Calculated properties

At the DFT (r2SCAN) level, Nb₃YS₆(101̄1) surface (P6₃/mcm) (outermost layer S, subsurface S, Nb and S, from the bulk band edges) shows a surface ionization energy of 4.66 eV.

According to r2SCAN+rVV10, hexagonal MoSe₂(0001) deposited on tetragonal Bi₂OS₂(001) has a work of separation of 0.37 J/m², a shortest distance across of 3.68 Å and an interface dipole of 0.03 eV.

At the DFT (r2SCAN) level, Be₂CaAs₂ (P3̄m1) shows a static dielectric constant of 14.6.

According to r2SCAN+U, Na5Fe3F14 (P4/mnc) (remark: has imaginary modes) has a most imaginary phonon frequency of -64 cm-1, a highest phonon frequency of 617 cm-1 and a highest longitudinal phonon frequency at gamma of 610 cm-1.

According to r2SCAN+rVV10, C8H4N2 (P21/c) has a shear modulus of 5.2 GPa, a Young's modulus of 13.9 GPa, a Poisson ratio of 0.32, a density of 1.40 g/cm³, a hydrostatic bulk modulus of 11.9 GPa and a universal anisotropy index of 1.7.

According to r2SCAN+U, FeTeO₃F (P2₁/c) (at 300 kelvin) has a lattice thermal conductivity (a) of 5.0 W/(m K), a lattice thermal conductivity (b) of 4.1 W/(m K) and a lattice thermal conductivity (c) of 5.3 W/(m K).

According to DFT (r2SCAN), AlRhRuZr (F4̄3m) has a volume of 15.4 Å³ per atom.

According to r2SCAN with HSE06 band edges, InAlAs₂(001) covered by La (remark: this method failed a lab check: a barrier's change between two contacts on one III–V crystal; this method failed a lab check: a barrier's change between two nitrides or other such compounds on Si or Ge) has an electron barrier of -0.00659 eV and a hole barrier of 1.37 eV.